Q: What does PBEsol+Gutzwiller give for Heusler SnTiCo2?
A: The mass enhancement by the Gutzwiller approximation is 1.23, the electronic heat capacity coefficient γ by the Gutzwiller approximation, per formula unit is 12.4 mJ/(mol K²) and the root-mean-square local moment along one axis by the Gutzwiller approximation, on the most magnetic site is 1.49 μB.